TiV2O7 (space group Pna21) by r2SCAN+U => calculated band gap Eg 3.00 eV
NbRu3Co2Al4 (space group P4mm), (110) surface, 4.2 Å film by HSE06 => calculated band gap Eg 0.00 eV
C19H12N2O2S (space group P-1, No. 2) by HSE06 => calculated band gap Eg 2.42 eV
NbOCl3 (space group P42/mnm) by HSE06 => calculated band gap Eg 3.54 eV
Cs2Mg(SeO4)2·6H2O (space group P21/c) by HSE06 => calculated band gap Eg 6.18 eV
C12H10N4O2 (space group C2/c) by r2SCAN+rVV10 => calculated band gap Eg 3.52 eV
rubidium copper fluoride (Rb2CuF6) (space group I4/mmm, No. 139) by HSE06 => calculated band gap Eg 2.03 eV
thallium uranium selenide (Tl4USe5) (space group I4/m, No. 87) by HSE06 => calculated band gap Eg 1.52 eV
Mo-Ni compound MoNi (space group Pmma, No. 51), +4.5% shear strain between [001] and [100] by HSE06 => calculated band gap Eg 0.00 eV
cesium sodium manganese oxide (Cs2NaMnO4) (space group P21/m, No. 11) by r2SCAN+U => calculated band gap Eg 2.19 eV
mercury nitride (HgN2) (space group C2/m, No. 12) by r2SCAN => calculated band gap Eg 1.27 eV
Ag3MnCr8S16 (space group R3m) by HSE06 => calculated band gap Eg 0.00 eV
yttrium scandium vanadium oxide (YScV2O8) (space group I-4, No. 82) by evGW@r2SCAN => calculated band gap Eg 5.27 eV
barium palladium neptunium sulfide (BaPdNp2S4) (space group Cmcm, No. 63) by HSE06 => calculated band gap Eg 0.69 eV
chalcopyrite CuGaS2, on the r2SCAN structure by r2SCANh => calculated band gap Eg 1.98 eV; vs experiment: band gap = 2.4 eV
ScSb3Te6 (space group P21/m) by HSE06 => calculated band gap Eg 0.52 eV
MoGeO2 (space group P3m1, No. 156) by rev-vdW-DF2 => calculated band gap Eg 0.00 eV
lithium indium protactinium bromide (LiInPaBr6) (space group P-31c, No. 163) by r2SCAN+rVV10 => calculated band gap Eg 1.21 eV
chalcopyrite CuGaTe2 by DD-r2SCANH with spin-orbit coupling => calculated band gap Eg 1.00 eV; vs experiment: band gap = 1.24 eV (chalcopyrite, direct)
hafnium titanium sulfide (HfTi15S32) (space group R-3m, No. 166) by r2SCANh => calculated band gap Eg 0.33 eV
praseodymium neptunium oxide (PrNpO4) (space group R-3m, No. 166) by r2SCAN (remark: 4f levels left out) => calculated band gap Eg 0.53 eV
lithium neptunium nitride (Li5NpN4) (space group Immm, No. 71) by HSE06 => calculated band gap Eg 1.82 eV
NaSi3As3 (space group Pbam, No. 55) by HSE06 => calculated band gap Eg 2.02 eV
sodium chloride (NaCl), on the r2SCAN structure by QSGW with the vertex => calculated band gap Eg 8.81 eV; vs experiment: band gap = 8.5 eV (rock-salt, approximate)